C13H14Cl2N2Pb (No. 11), (001) face, terminated by 2 H, with 2 H and Cl beneath by r²SCAN+rVV10 => E_SS − E_V (filled surface states) 0.20 eV, average surface stress (f_xx + f_yy)/2 (positive in tension) 0.1 N/m
HfTi3In4 (Pmma) by r2SCAN meta-GGA => magnetic moment 0.00 Bohr magnetons per atom
Mg-Pd-Pt-In compound Mg3Pd2PtIn3 (No. 189) by r2SCAN meta-GGA => optical reflectivity R at 450 nm 58 %, optical reflectivity R at 550 nm 63 %, optical reflectivity R at 633 nm 71 %, optical reflectivity R at 650 nm 71 %
MgCd2GeTe2Se2 (No. 160) by a fit to the RPA's screening (on r²SCAN's bands) => inverse screening length μ 1.13 Å⁻¹